DFT results

| Crystal | Symmetry | System | Theory | Result |
|---|---|---|---|---|
| Ca3LaPd2Zn4 | C2, No. 5 | - | HISS | average volume per atom 22.8 Å³/atom |
| bixbyite In2O3 | Ia-3, No. 206 | hydrogen interstitial complexed with carbon substituting for oxygen | PBE0 | transition level ε(1+/1−) measured from the VBM 2.85 eV |